HSE06 + spin-orbit coupling predicts that hole transport in Ba2PbUO6 (space group Fm-3m, cubic) has a Seebeck coefficient (1e+18 cm⁻³ doping, 600 K) of 785 uV/K, a Seebeck coefficient (1e+19 cm⁻³ doping, 600 K) of 587 uV/K, a Seebeck coefficient (1e+20 cm⁻³ doping, 600 K) of 389 uV/K and a Seebeck coefficient (1e+21 cm⁻³ doping, 600 K) of 194 uV/K.

r2SCAN+U predicts that VO2 (space group Pbcn) has a theoretical density of 4.70 g/cm3, an energy relative to competing phases of 10 meV/atom and a Fermi-level density of states of 0.04 per eV per atom. In the lab, VO2 (P21/c) shows a density of 4.65 g/cm³ (specific gravity).

DFT-r2SCAN gives CaCu2F11 (space group I4/mcm) a Vzz at the Ca nucleus of 0.91 ×10²¹ V/m², an EFG asymmetry (Ca) of 0.00, a magnitude of the Ca quadrupole coupling constant of 0.897 MHz, a highest-frequency Ca NQR line of 0.192 MHz, a Vzz at the Cu nucleus of -11.1 ×10²¹ V/m² and an EFG asymmetry (Cu) of 0.00.

r2SCAN with HSE06 band edges predicts that Mn_{Mg} in SrMgP3O2N5 (space group P21/c, monoclinic) has an acceptor ionization energy (0/−) of 5.00 eV, a charge-state transition level (0/−) under the CBM of 0.62 eV, a charge-state transition level (−/3−) referenced to the VBM of 5.41 eV and a charge-state transition level (−/3−) under the CBM of 0.21 eV.